DFT results

Formula & Space group & Functional & Remark & Result \\
\hline
CaAg6Ge2 & P4/mmm, No. 123 & r2SCAN meta-GGA & - & volume 19.1 Å³ per atom \\
amorphous SiO2–B2O3–Al2O3–SrO (61.5 mol% SiO2, 19.2 mol% B2O3, 9 mol% Al2O3, 10.3 mol% SrO) & - & r2SCAN meta-GGA & a learned potential made the glass & static dielectric constant 5.069 \\
Sc3Pt2In3 & P-62m & r2SCAN meta-GGA & - & electrons per atom (filled shells, In 5p) 2.4; band centre from the Fermi level (filled shells, In 5p) -2.85 eV \\
CaCoF4 & I41/a, No. 88 & r2SCAN+U & - & largest spin moment within a sphere 2.60 μB \\